Calculated properties

r²SCAN+rVV10 with HSE06 band edges run on Th3N4(0001)/BaCu2O2(112) heterojunction finished: barrier height for holes going from Th3N4 to BaCu2O2 = 0.93 eV, barrier height for electrons going from BaCu2O2 to Th3N4 = 0.59 eV
r²SCAN+rVV10 with HSE06 band edges run on P4/nmm NdOCl(001) on F-43m GaP(110) (remark: 4f levels left out) finished: barrier height for holes going from NdOCl to GaP = -2.24 eV, barrier height for electrons going from GaP to NdOCl = 1.49 eV
r²SCAN+rVV10 with HSE06 band edges run on PbSe(100)/SnO2(100) heterojunction finished: barrier height for holes going from PbSe to SnO2 = 3.59 eV
r²SCAN+rVV10 with HSE06 band edges run on PbBr2(001)/InP(111)B heterojunction finished: barrier height for holes going from PbBr2 to InP = -2.39 eV